Computed values

crystal	symmetry	system	method	remark	energy of the pair relative to the two isolated defects [eV]
Ga11GeSe6S6	P3	middle pair	rVV10	-	-0.774
Pb4Cd2Sn2AsTe7	P1, triclinic	close dopant pair	TM	doubtful: it includes the strain energy of another functional's geometry	0.084